glassy SiAsTe (atomic ratio Si:As:Te = 50:20:30) by r²SCAN+rVV10 (remark: a learned potential made the glass) => vibrational entropy at room temperature 3.91 k_B per atom, E_ZPE 40.7 meV per atom
a-Ca–Zr–Ti–P (59 at.% Ca, 20 at.% Zr, 16 at.% Ti and 5 at.% P) by r2SCAN meta-GGA (remark: a learned potential made the glass; the alloy has partly unmixed) => vibrational entropy at room temperature 4.73 k_B per atom, E_ZPE 25.3 meV per atom
glassy silicon zinc lanthanum oxide (Zn/(Si+Zn+La) = 0.27, La/(Si+Zn+La) = 0.15) by r²SCAN+rVV10 (remark: a learned potential made the glass) => vibrational entropy at room temperature 2.14 k_B per atom, E_ZPE 87.2 meV per atom
glassy Ge–Si–Se (31 at.% Ge, 38 at.% Si and 31 at.% Se) by r²SCAN+rVV10 (remark: a learned potential made the glass) => vibrational entropy at room temperature 3.73 k_B per atom, E_ZPE 40.8 meV per atom